First-principles data

formula  space group  theory  result
ZrSnSe4  Imm2  r2SCAN+rVV10 and r2SCAN  largest shear thickness coupling k2 7.1 %; largest clamped film e31f 0.39 C/m²; largest harvesting figure 1.7 GPa
fcc platinum(110) on top of cubic lithium antimonide (110), fit 3  -  r2SCAN+rVV10  shortest distance across 2.45 Å; interface dipole 1.29 eV
In3GaN3Sb  Pm  BEEF-vdW  density of states within about 0.2 eV of the Fermi level 0.190 states/eV per atom
InSb2Te  C2/m  r2SCAN+rVV10  mean Bader basin volume (In) 23.0 Å³; mean Bader basin volume (Sb) 30.2 Å³; mean Bader basin volume (Te) 35.1 Å³
CaCo2O4  Fd-3m  r2SCAN  volume 10.7 Å³ per atom
CsCdNpTe3  Cmcm  r2SCAN+rVV10  sizes of spin moments (with spin-orbit coupling, Np) 3.73 μB; net spin moment (with spin-orbit coupling) 3.88 μB per formula unit
Ca2Zn2GeSi  P-6m2  r2SCAN  wavelength (dip in reflectance) 730 nm; reflectance (dip in reflectance) 49 %
Sc2Ir3Al  P63/mmc  r2SCAN  plasma frequency 2.70 eV; rms Fermi velocity 3.43 ×10⁵ m/s; resistivity times mean free path 24.7 ×10⁻¹⁶ Ω m²; lowest plasma frequency 2.61 eV; highest plasma frequency 2.87 eV; resistivity times mean free path along best axis 23.1 ×10⁻¹⁶ Ω m²